DFT results

## Zr7C2 (P6_3/mmc, No. 194)
r²SCAN results
net magnetization: 0.00 μ_B/atom

## Ca3ZnO4 (P4/mmm), holes
r2SCAN + SOC results
thermopower at 600 K for a doping level of 1e+18 cm⁻³: 806 uV/K
thermopower at 600 K for a doping level of 1e+19 cm⁻³: 608 uV/K
thermopower at 600 K for a doping level of 1e+20 cm⁻³: 410 uV/K
thermopower at 600 K for a doping level of 1e+21 cm⁻³: 213 uV/K